Crystal  Symmetry  Case  Method  Remark  Result
PdIn2  -  film with its surfaces parallel to the (111) planes, roughly 7 Å in thickness, outermost In sites occupied by Cd  HSE06  doubtful  workfunction 3.74 eV
hexagonal YPtAs  P63/mmc  -  r2SCAN+SOC  The undoped crystal's own electrons and holes change the coefficient by 10 μV/K or more up to 10²¹ per cm³ at 300 K, up to 10²¹ at 600 K and up to 10²¹ at 900 K, and the second set's often at heavier doping and lower temperature too. Those values, of which some even have their sign reversed, hang on the overlap, and on giving electrons and holes the same relaxation time. r2SCAN can close a real gap  S (undoped, τ ∝ 1/DOS, 600 K) -11 μV K⁻¹
tetragonal YVPt6  P4/mmm  -  r²SCAN  -  density of states at the Fermi level with spin-orbit coupling 0.62 per eV per atom; E_coh with spin-orbit coupling 5.70 eV/atom
film of hexagonal Cr2AlC(0001) on hexagonal NbN(10-10)  -  -  r2SCAN+rVV10  -  work of separation 4.25 J m⁻²; smallest cross-interface atomic separation 1.89 Å; contact potential difference V_CPD -0.95 eV
tetragonal Ga4GeSb2Se  I-42m  positive charge carriers (holes)  HSE06+SOC  -  thermoelectric power at 300 K and a carrier density of 1e+18 cm⁻³ 384 μV K⁻¹; thermoelectric power at 300 K and a carrier density of 1e+19 cm⁻³ 214 μV K⁻¹; thermoelectric power at 300 K and a carrier density of 1e+20 cm⁻³ 89 μV K⁻¹; thermoelectric power at 300 K and a carrier density of 1e+21 cm⁻³ 35 μV K⁻¹
orthorhombic Ag2ZnBr2Cl2  Pmn21  -  r2SCAN+rVV10 shifted to the HSE06 gap  -  refractive index in the long-wavelength limit 1.91; ion-clamped dielectric constant 3.65; index of refraction n for 589 nm light 1.96; Δn(λ → ∞) 0.023; Δn at 589 nm 0.028; reciprocal dispersive power 26
monoclinic Bi3InSn2Se8  C2/m  -  r2SCAN+rVV10  -  hole effective mass along the b axis 0.59 mₑ; hole mass 17° off [101] 0.71 mₑ; hole mass 9° off [10−1] 1.3 mₑ
beta-Si3N4  P63/m  Al on Si's site next to O on N's site  r²SCAN  the host may rearrange around Al_Si–O_N(-2); the host may rearrange around O_N(-1)  complex binding energy ((Al_Si-O_N) (q = -2) formed from Al_Si (q = -1) + O_N (q = -1), isolated defects minus complex) -0.23 eV